crystal & symmetry & method & net spin moment [Bohr magnetons per atom] \\
\hline
NaTlNpCl6 & P-31c & r2SCAN+rVV10 & 0.33 \\